Simulation summary

Crystal, Symmetry, Theory, Remark, Result
Cu3 Mn5, No. 139, MACE-MPA-0 (machine-learned potential), not the ground state, unit-cell volume 203.3 Å³; number of formula units Z 2
t-zirconia, -, PET-OMat-S+D3(BJ) (machine-learned potential), -, conventional cell volume 67.85 Å³; number of atoms in the cell 6; volume per atom 11.31 Å³
K3NaS4O10, Pm, r2SCAN, -, unit cell volume (18 atoms) 294.8 Å³; volume per atom 16.38 Å³
C2 Ge1 Si3, No. 8, GFN1-xTB (tight binding), doubtful: it relaxed to a cell whose proportions differ from the given one's by over 8%, cell volume V 175.7 Å³; number of formula units Z 2
Al1 N2 V4 Zn1, No. 187, HSE06, -, cell volume V (8 atoms) 90.91 Å³
As1 Cs2 P1 Zr1, No. 71, PET-OMat-S (machine-learned potential), doubtful: it relaxed to a cell whose proportions differ from the given one's by over 8%, conventional cell volume (10 atoms) 370.2 Å³
Cd1 Mg3 O4, No. 221, LDA, -, volume of the conventional unit cell 81.76 Å³; number of formula units Z 1
Nb1 Ru1 Si1, No. 187, BLYP, -, unit cell volume 47.23 Å³; number of formula units Z 1
C4 Ca3 Ni1, No. 12, r2SCAN, -, volume of the unit cell (Z = 2) 245.9 Å³
Cu1 Er1 Ge1, No. 186, r2SCAN, -, unit cell volume 109.0 Å³; number of formula units Z 2
Ag3PS4 (silver thiophosphate), No. 31, HSE06, -, cell volume (16 atoms) 350.3 Å³
Al2 C3 V5, No. 166, r2SCAN, -, "unit-cell volume (hexagonal axes, Z = 3) 337.8 Å³"
RhCu2Al4, C2/m, LDA, -, conventional cell volume (Z = 2) 187.1 Å³
Cr1 H5 K2, No. 123, HISS, not the ground state, unit cell volume (Z = 1) 127.9 Å³
Al3 Pt1 Ru2, No. 65, HSE03, -, unit cell volume (Z = 2) 160.5 Å³
Au5 Fe1, No. 65, PBEsol, -, unit cell volume 195.8 Å³; number of atoms in the cell 12
Ac1 As2 N2 P1 Zn2, No. 42, PET-OMat-S (machine-learned potential), -, volume of the conventional unit cell 569.1 Å³; number of atoms in the cell 32
Ba1 Co2 O5 Y1, No. 51, r2SCAN, -, unit-cell volume (18 atoms) 225.2 Å³; volume per atom 12.51 Å³
monoclinic TlGaSe2, C2/c, r²SCAN+rVV10, -, cell volume 1773 Å³; number of formula units Z 16
As4 Ca3 Co3 O16, No. 14, r²SCAN+U, -, volume of the unit cell (Z = 2) 698.9 Å³
Co4 Fe2 Ge1 Mn1, No. 139, r2SCAN, -, unit cell volume (16 atoms) 184.3 Å³
Mo1 S4 V1, No. 6, rVV10, -, unit-cell volume 107.6 Å³; number of atoms in the cell 6
F5 Ga1 Sr1, No. 19, r2SCAN, -, volume of the unit cell (Z = 4) 367.4 Å³
Ta5 Zr2, No. 139, r2SCAN, -, volume of the conventional unit cell (Z = 2) 273.3 Å³
P2 S1 Se1 Zr2, No. 99, r2SCAN, -, unit-cell volume 114.6 Å³; number of atoms in the cell 6; volume per atom 19.10 Å³
cubic vanadium nitride, -, r²SCAN-L, -, unit cell volume (Z = 4) 69.72 Å³
2H-copper aluminum oxide, No. 194, PET-OMat-S (machine-learned potential), -, volume of the conventional unit cell 81.59 Å³; number of atoms in the cell 8
Ag1 Co1 Cu4, No. 99, PBEsol, -, volume of the conventional unit cell (Z = 1) 72.73 Å³
Pt3 Se5 Te3 Zr1, No. 156, rev-vdW-DF2, -, unit cell volume 278.6 Å³; number of formula units Z 1
Sc3GaO, Pm-3m, r2SCAN, -, unit cell volume (Z = 1) 82.15 Å³
In2 Rh1, No. 123, r2SCAN, -, unit cell volume 63.39 Å³; number of atoms in the cell 3
La2Pd2In, P4/mbm, PBEsol, -, unit-cell volume 238.6 Å³; number of formula units Z 2